Calculated properties

According to r2SCAN+rVV10, Rb4CuSb2Cl12 (C2/m) has a unit cell volume (38 atoms) of 1064 Å³ and a volume per atom of 28.00 Å³.
According to r2SCAN+D3(BJ), AcAgOSe (P4/nmm) has a volume of the conventional unit cell of 167.9 Å³, a number of atoms in the cell of 8 and a volume per atom of 20.98 Å³.